Calculated properties

Ba3Sr4O7 (space group Immm), O vacancy by the study of a defect in DD-RSH-CAM (with r²SCAN's lattice and size correction) → defect's deepest level by DD-RSH-CAM, from the nearer band edge 2.08 eV, anion vacancy's donor level below the conduction-band bottom, by DD-RSH-CAM 0.60 eV